Computed values

With PBEsol, we obtain for GeS (R3m) a volume of the unit cell (hexagonal axes, Z = 3) of 115.9 Å³.
Calculations on lonsdaleite (C) with LDA yield a unit cell volume of 22.21 Å³ and a number of atoms in the cell of 4.